- tetragonal Tl4BaTe3 [P4/ncc]: r2SCAN+rVV10 calculated density 7.85 g/cm³, energy relative to competing phases 7 meV per atom, cohesive energy (E_coh) 3.17 eV atom⁻¹
- BaSi2B2O8 [Pnma]: r2SCAN calculated density 3.75 g/cm³, energy relative to competing phases -14 meV per atom, cohesive energy (E_coh) 6.57 eV atom⁻¹